At the r2SCAN+U level, orthorhombic MgNiMnF6 (Pna21) (remark: the magnetic order is undecided) shows a maximum local magnetic moment of 4.26 μ_B, a saturation magnetisation μ_0M_s of 0.34 T and an energy of the lowest non-ferromagnetic order relative to the ferromagnetic state of -13 meV per magnetic atom. According to r2SCAN+rVV10, orthorhombic ZrP2S7 (Fddd) has a Bader partial charge averaged over Zr sites of 2.16 e, a Bader partial charge averaged over P sites of 1.61 e and a Bader partial charge averaged over S sites of -0.77 e. According to r2SCAN+rVV10 with HSE06 band edges, Fd-3m C(110) on F-43m NbFeSb(110) has an Ev(film) - Ev(substrate) of 0.45 eV and an Ec(film) - Ec(substrate) of 4.50 eV. At the r2SCAN+rVV10 and r2SCAN level, triclinic ZnIn2Se2S2 (P1) (remark: signs depend on the cell's orientation) shows a piezoelectric stress constant (e21) of 0.00 C/m², a piezoelectric stress constant (e22) of 0.01 C/m², a piezoelectric stress constant (e23) of 0.00 C/m², a piezoelectric stress constant (e24) of 0.06 C/m², a piezoelectric stress constant (e25) of 0.22 C/m² and a piezoelectric stress constant (e26) of -0.01 C/m². According to DFT (r2SCAN), tetragonal MnAl (I41/amd) has a volume-normalised absorption cross-section of a small spherical particle in water over 400–700 nm of 17 μm²/μm³ and a volume-normalised absorption cross-section of a small spherical particle in water over 700–1350 nm of 5.5 μm²/μm³. According to r2SCAN and r2SCAN+rVV10, rhombohedral MgGa2Se4 (R-3m) has a highest polar longitudinal optical phonon frequency of 338 cm^-1. At the DFT (PBEsol) level, rhombohedral ordered Sr0.5Ca0.5S (R-3m) shows a harmonic mean of the directional hole effective masses of 0.482 m_e, a G_VRH of 37.51 GPa, a Young's modulus E in the Hill approximation of 92.30 GPa, a C11 of 103.7 GPa and a C12 of 29.64 GPa. At the dielectric-dependent PBE0 level, a-Zr0.6Al0.4O1.8 on top of InSb (remark: a learned potential made the glass; this method failed its lab check) shows a calculated energy gap of the insulator of 6.080 eV. According to DFT (r2SCAN), cubic MgCu2In (Fm-3m) has a volume-normalised absorption cross-section of a small spherical particle in water over 400–700 nm of 9.0 μm²/μm³ and a volume-normalised absorption cross-section of a small spherical particle in water over 700–1350 nm of 6.9 μm²/μm³. At the DFT (r2SCAN) level, tetragonal Ca2La4PdPt5 (I4/mmm) shows a DOS near EF (about ±0.4 eV) of 0.502 states/eV per atom, a highest Γ-point phonon frequency of the simulation cell of 209.2 cm^-1 and an excess enthalpy over a mechanical mixture of P4/mmm CaLa2Pd3 and P4/mmm CaLa2Pt3 of -4.032 meV per atom. According to r2SCAN+rVV10, cubic Y2InTe4 (Fd-3m) has an intraband plasma frequency of 2.36 eV, a vF,rms of 4.79 ×10⁵ m/s and a ρ0 × λ of 43.7 ×10⁻¹⁶ Ω m². According to DFT (r2SCAN), tetragonal Y2Pd5Au (I4/mmm) has an interband part of Im ε(ω) at a photon energy of 0.5 eV of 9.4, an interband part of Im ε(ω) at a photon energy of 0.75 eV of 4.4, an interband part of Im ε(ω) at a photon energy of 1 eV of 3.1, an interband part of Im ε(ω) at a photon energy of 1.25 eV of 4.2, an interband part of Im ε(ω) at a photon energy of 1.5 eV of 17 and an interband part of Im ε(ω) at a photon energy of 2 eV of 26. At the DFT (r2SCAN) level, monoclinic La8IrAl2 (C2/m) shows a stiffness coefficient c44 of 14.4 GPa, a stiffness coefficient c55 of 13.3 GPa, a stiffness coefficient c66 of 23.1 GPa, a stiffness coefficient c15 of -8.3 GPa, a stiffness coefficient c25 of 5.9 GPa and a stiffness coefficient c35 of -0.4 GPa. According to rVV10, trigonal ZrTiSnS6 (P3m1) (+2% uniaxial deformation along [11-20], cell otherwise fixed) has a lowest optical-branch frequency at the BZ center (negative for an imaginary mode) of -93.54 cm^-1. At the r2SCAN+rVV10 with HSE06 band edges level, a Cu-on-Sc antisite in orthorhombic CuScSb2S5 (Cmc21) shows an unpaired electron number in the q = 0 state of 0.00, an unpaired electron number in the q = -1 state of 1 and an unpaired electron number in the q = -2 state of 0.00. At the r2SCAN+rVV10 level, monoclinic Cs3TlCl6 (P21/c) shows a shortest Tl–Cl bond length of 2.59 Å and a shortest Cs–Cl bond length of 3.29 Å. At the DFT (r2SCAN) level, tetragonal Ti5Ge2Bi (I4/mcm) shows a Fermi-level density of states of 0.96 per eV per atom. According to DFT (r2SCAN), Ba5AuZn4 (P4/mmm) has an interband part of Im ε(ω) at a photon energy of 3 eV of 3.2 and an interband part of Im ε(ω) at a photon energy of 5 eV of 3.2. According to r2SCAN+rVV10, orthorhombic Zn2Pd2W3MoS16 (Cmm2) has a V/N of 26 Å3/atom. According to DFT (r2SCAN), WSb2O6 (Aea2) has a hull distance of 23 meV per atom, an E_coh per atom of 5.15 eV per atom, a density of 6.77 g/cc and a heat of formation with spin-orbit effects included of -1.794 eV per atom. Measurements on WSb2O6 (tungstibite, P21212) find a density of 6.9 g/cm³ (single crystal). According to DFT (r2SCAN), orthorhombic FeNi5Al6 (Cmmm) has a magnetic moment on the iron atom of 1.47 μ_B. According to r2SCAN+rVV10, LiAc6Si2S14 (P3) has a saturation magnetisation μ_0M_s of 0.016 T and a spin polarisation P(EF) of -42 %. At the hybrid DFT (HSE06) level, trigonal RuOF (P3m1) shows a maximum site-projected spin moment of 0.682 μ_B. At the DFT (r2SCAN) level, AgMg2AlS4 (I-42m) shows a bulk modulus K of 64 GPa. According to DFT (r2SCAN), orthorhombic Ni14RhCu (Amm2) has a Ni–Ni nearest-neighbor distance of 2.45 Å, a shortest Ni–Cu bond length of 2.48 Å and a shortest Rh–Cu bond length of 2.48 Å. At the DFT (r2SCAN) level, KSr3RhO6 (R-3c) shows a shear elastic modulus of 47.0 GPa, an E-modulus of 119 GPa, a Poisson coefficient of 0.27, a density of 5.12 g/cc, a modulus of hydrostatic compression of 85.8 GPa and a universal anisotropy index (5G_V/GR + KV/KR − 6) of 0.06. According to r2SCAN+rVV10, trigonal Rb3Ag2NpBr9 (P-3m1) has a net magnetization of 0.0 μB per atom. According to r2SCAN+rVV10, cubic CaPd4Bi12 (Im-3) has a formation energy of -0.2 eV per atom. At the r2SCAN with HSE06 band edges level, Mg on La's site in beta-La2WO6 (P212121) (site 4a at 0.24 0.05 0.17) shows a (+/-) CTL above the VBM of 1.45 eV and a (+/-) CTL below the CBM of 3.30 eV. At the r2SCAN+U level, rhombohedral Fe4V3O12 (R-3) shows a formation energy of -2.0 eV per atom. According to DFT (r2SCAN), monoclinic SrBeF4 (P21/c) has a conduction-band Fröhlich electron–phonon coupling constant of 4.51, a binding energy of the electron polaron of 222 meV, a polaron-renormalized electron effective mass of 1.7 m_e and an average longitudinal optical (LO) phonon energy of 46 meV. According to DFT (r2SCAN), MgRu3Si2 (P4/mmm) has a shortest Ru–Si bond length of 2.44 Å and a shortest Mg–Ru bond length of 2.73 Å.